First-principles data

SiC₃ (P-6m2, hexagonal) by PBE+D3(BJ) → volume of the unit cell (4 atoms) 49.36 Å³
KFeO₃ (R-3, rhombohedral) by r2SCAN → unit-cell volume (hexagonal axes, 30 atoms) 393.7 Å³
Sn2GeSi2 (Imm2) by r2SCAN+rVV10 → unit cell volume 519.2 Å³, number of formula units Z 4
Ca₂MoO₄ (I4/mmm, tetragonal) by r2SCAN → volume of the conventional unit cell 181.9 Å³, number of atoms in the cell 14
Tb2Fe2Zn3Sb (Cmcm) by PBE → cell volume V (Z = 4) 609.9 Å³
GaAlN₂ (P3m1, trigonal) by PET-OMat-S (machine-learned potential) → unit cell volume 134.2 Å³, number of formula units Z 3, volume per atom 11.19 Å³
AgTaWO6 (Ima2) by r2SCAN+rVV10 → unit-cell volume 550.8 Å³, number of atoms in the cell 36
NiFe (P4/nmm, tetragonal) by PET-OMat-S (machine-learned potential) → unit cell volume 44.80 Å³, number of formula units Z 2, volume per atom 11.20 Å³